r2SCAN meta-GGA predicts that CsCd(NO$_{2}$)$_{3}$ [R3] (remark: signs depend on the cell's orientation) has an ions' part of the Pockels coefficient (r33) of -0.16 pm/V, an ions' part of the Pockels coefficient (r11) of -0.59 pm/V, an ions' part of the Pockels coefficient (r13) of -0.34 pm/V, an ions' part of the Pockels coefficient (r41) of -0.51 pm/V, an ions' part of the Pockels coefficient (r51) of -0.49 pm/V and an ions' part of the Pockels coefficient (r22) of 0.22 pm/V.

r2SCAN meta-GGA predicts that Al$_{8}$SbAs$_{7}$ [F$\bar{4}$3m] (remark: signs depend on the cell's orientation) has an ions' part of the Pockels coefficient (r41) of -0.65 pm/V.

r2SCAN meta-GGA predicts that SrGe4O9 [P321] (remark: signs depend on the cell's orientation) has an ions' part of the Pockels coefficient (r41) of 0.46 pm/V and an ions' part of the Pockels coefficient (r11) of 0.29 pm/V.

r2SCAN meta-GGA gives RhSbTe [P2$_{1}$3] (remark: signs depend on the cell's orientation) an ions' part of the Pockels coefficient (r41) of -0.18 pm/V.